Simulation summary

We ran GGA-PBE on CaHfIr2 [Fm-3m] and found that its magnetic moment per formula unit is 0.00 μB. We ran r²SCAN on potassium chlorite [No. 63] and found that its magnetic moment per formula unit is 0.00 μB. When Pd3Cs2S4 [No. 69] is calculated with r²SCAN, the magnetic moment per formula unit is 0.00 μB. When HfNbTi2O8 [Pm] is calculated with RPBE (remark: another spin order may be lower), the magnetic moment per formula unit is 0.75 μB. When SnTi3O8 [No. 115] is calculated with HSE, the magnetic moment per formula unit is 0.00 μB. When MnSr2OS3 [No. 4] is calculated with r²SCAN, the magnetic moment per formula unit is 0.00 μB. We ran r²SCAN on Ba4Sr2Ca5 [Pbam] and found that its magnetic moment per formula unit is 0.00 μB. We ran r²SCAN on Ta3ReTc2 [Cmmm] and found that its magnetic moment per formula unit is 0.00 μB. When cubic chromium mononitride is calculated with HSE (remark: other calculations of this phase find no net moment), the magnetic moment per formula unit is 3.0 μB. We ran LDA on Cu2YMnSe4 [I-42m] (remark: another spin order may be lower) and found that its magnetic moment per formula unit is 4.0 μB. We ran r²SCAN on CuRh5Mn2Sb2 [No. 160] and found that its magnetic moment per formula unit is 10.2 μB. When Ag2Na2KCl5 [No. 71] is calculated with r²SCAN, the magnetic moment per formula unit is 0.00 μB. When SrCu2Sb2 [P4/nmm] is calculated with r²SCAN, the magnetic moment per formula unit is 0.00 μB. We ran GGA-PBEsol on rhombohedral CuLaO3 and found that its magnetic moment per formula unit is 0.00 μB. We ran r2SCAN+rVV10 on RbBrCl [No. 139] and found that its magnetic moment per formula unit is 0.00 μB. We ran HSE on MgCu8Y3O16 [No. 1] and found that its magnetic moment per formula unit is 1.00 μB. When MnPb [P213] is calculated with GGA-PBE (remark: another spin order may be lower), the magnetic moment per formula unit is 3.13 μB. We ran HSE on CoOsBaO6 [No. 149] (remark: other calculations of this phase find no net moment) and found that its magnetic moment per formula unit is 1.00 μB. We ran r²SCAN on CsAsCl4 [No. 4] and found that its magnetic moment per formula unit is 0.00 μB. When TlCN [No. 160] is calculated with r²SCAN, the magnetic moment per formula unit is 0.00 μB. When GaZr2 [No. 140] is calculated with vdW-DF3-opt2, the magnetic moment per formula unit is 0.00 μB. When ZrSnCl6 [P-31c] is calculated with r²SCAN, the magnetic moment per formula unit is 0.00 μB. When Tl2GeSe3 [No. 2] is calculated with r2SCAN+rVV10, the magnetic moment per formula unit is 0.00 μB. We ran r2SCAN+rVV10 on HgH2F5 [No. 1] and found that its magnetic moment per formula unit is 0.00 μB. When MgSn2VO6 [P-1] is calculated with r2SCAN+U, the magnetic moment per formula unit is 0.00 μB. When NaLiCrO3 [P1] is calculated with r²SCAN (remark: another spin order may be lower), the magnetic moment per formula unit is 2.00 μB. When YIrGe [Pnma] is calculated with r²SCAN, the magnetic moment per formula unit is 0.00 μB. We ran r²SCAN on Ho3Mg3Pd3H [Amm2] (remark: 4f moments left out) and found that its magnetic moment per formula unit is 0.00 μB. When Ag2CdSnSeS3 [Cm] is calculated with r2SCAN+rVV10, the magnetic moment per formula unit is 0.00 μB. When C10H6Br2CuI4N2 [No. 2] is calculated with rVV10, the magnetic moment per formula unit is 1.0 μB. We ran LAK on Mn3SnC [P-4m2] and found that its magnetic moment per formula unit is 0.00 μB. We ran r²SCAN on Ir2Ga3Y3O12 [No. 230] and found that its magnetic moment per formula unit is 0.00 μB.